Compound & Space group & System & Theory & Remark & Result \\
\hline
orthorhombic LaTaPt2Sn2 & Pmn21, #31 & - & r2SCAN & - & mean Bader basin volume (La) 22.0 Å³; mean Bader basin volume (Ta) 16.3 Å³; mean Bader basin volume (Pt) 26.6 Å³; mean Bader basin volume (Sn) 24.5 Å³ \\
triclinic Ti20Se19 & P1, #1 & - & r2SCAN & - & net moment 0.04 μB per atom \\
orthorhombic Cs2RbF3 & Immm, #71 & - & r2SCAN & - & energy above hull 7 meV/atom; cohesive energy 3.65 eV/atom; density 4.42 g/cm³ \\
tetragonal SrCuN & P42/mmc, #131 & - & r2SCAN & - & energy of formation -0.52 eV per atom \\
cubic Hf3In & Pm-3m, #221 & - & r2SCAN & - & theoretical band gap 0.00 eV \\
monoclinic BaSr3Sn4O12 & Pm, #6 & - & r2SCAN & - & elastic constant (C46) 0.9 GPa \\
monoclinic ZnGeN2 & P21/c, #14 & hole-type charge carriers & HSE06 + SOC & - & Seebeck coefficient at 600 K (doping 1e+18 per cm³) 707 μV/K; Seebeck coefficient at 600 K (doping 1e+19 per cm³) 509 μV/K; Seebeck coefficient at 600 K (doping 1e+20 per cm³) 313 μV/K; Seebeck coefficient at 600 K (doping 1e+21 per cm³) 138 μV/K \\
rhombohedral Sc3IrO6 & R-3, #148 & +1% equibiaxial strain in (0001), other strain components zero & r2SCAN & doubtful & energy relative to the unstrained cell 2.691 meV/atom \\
tetragonal Pb3Sn2SSe4 & I4/mmm, #139 & neutral antisite Se on the Pb sublattice (next to 6 Se), 30-atom supercell, referenced to the pure elements & LDA & - & defect formation energy 1.94 eV \\
monoclinic PdAg5 & P2/m, #10 & - & HSE06 & - & density of states within about 0.4 eV of the Fermi level 0.219 states/eV per atom \\
Pd5PtSn2 & Pbam & - & r2SCAN & - & electrons per atom (filled shells, Pd 4d) 9.3; band centre from the Fermi level (filled shells, Pd 4d) -2.71 eV; electrons per atom (filled shells, Pt 5d) 9.1; band centre from the Fermi level (filled shells, Pt 5d) -2.96 eV; electrons per atom (filled shells, Sn 5s) 1.4; band centre from the Fermi level (filled shells, Sn 5s) -7.48 eV \\
Ba3Cu2P4 & C2/m & - & r2SCAN & - & mean Bader charge (Ba) 1.21 e; mean Bader charge (Cu) -0.02 e; mean Bader charge (P) -0.90 e \\
orthorhombic CaAgAu & Pnma, #62 & - & r2SCAN & - & field gradient Vzz (Ca) 0.85 ×10²¹ V/m²; field gradient's asymmetry (Ca) 0.60; quadrupole coupling size (Ca) 0.841 MHz; highest NQR line (Ca) 0.173 MHz; field gradient Vzz (Ag) -2.46 ×10²¹ V/m²; field gradient's asymmetry (Ag) 0.02 \\
Cs3YF7 & Cm & - & r2SCAN & - & mean Bader charge (Cs) 0.93 e; mean Bader charge (Y) 2.37 e; mean Bader charge (F) -0.74 e \\
orthorhombic Sc2TaRu3(1 1 0) & Cmmm, #65 & terminated by half a layer of Ru over Sc, Ru and Ta & r2SCAN & - & outer atoms move out from slab middle (Ru) -0.32 Å \\
monoclinic K2Tl2Te2Se & C2/m, #12 & - & r²SCAN+rVV10 & - & volume 37.5 Å³ per atom \\
tetragonal AuCu4 & I4/mmm, #139 & - & vdW-DF-C09 & doubtful: it includes the strain energy of another functional's geometry & energy of formation 0.02 eV per atom \\
tetragonal Ni9SnSb2 & P4/mmm, #123 & - & r2SCAN & - & bulk modulus 188 GPa \\
Ni2FeO2(BO3) ludwigite & - & - & r²SCAN+U & - & electrons per atom (filled shells, Ni 3d) 8.2; band centre from the valence band top (filled shells, Ni 3d) -2.93 eV; electrons per atom (filled shells, Fe 3d) 5.6; band centre from the valence band top (filled shells, Fe 3d) -6.16 eV; electrons per atom (filled shells, B 2p) 1.0; band centre from the valence band top (filled shells, B 2p) -5.79 eV \\
FrCmSe4 & P4/nbm & - & r²SCAN+rVV10 shifted to the HSE06 gap & - & refractive index at long wavelengths 2.61; electronic permittivity 6.81; refractive index at 589 nm 2.97; birefringence at long wavelengths 0.463; birefringence at 589 nm 0.732; onset of direct absorption at 1 per μm 2.21 eV \\
AgCd2AlTe4 & I-42m & Li on Cd's site & r²SCAN+rVV10 with HSE06 band edges & - & transition level above valence band (0/-1) 0.06 eV; transition level below conduction band (0/-1) 1.77 eV \\
Ti3TaW & C2/m & - & r2SCAN & - & field gradient Vzz (Ta) 10.0 ×10²¹ V/m²; field gradient's asymmetry (Ta) 0.04; quadrupole coupling size (Ta) 769 MHz; highest NQR line (Ta) 165 MHz; field gradient Vzz (W) 7.72 ×10²¹ V/m²; field gradient's asymmetry (W) 0.87 \\
K2UO4 & I4/mmm & interstitial H & r²SCAN with HSE06 band edges & - & zero phonon line (hole capture at charge 0) 2.45 eV; relaxation energy (hole capture at charge 0) 0.84 eV; mean phonon energy (hole capture at charge 0) 85 meV; lower bound on the Huang Rhys factor (hole capture at charge 0) 9.9; classical barrier to nonradiative capture (hole capture at charge 0) 0.77 eV; emission peak if radiative (hole capture at charge 0) 1.61 eV \\
rhombohedral CsAsF6 & R-3, #148 & - & r2SCAN & - & r2SCAN gap without the coupling 6.78 eV \\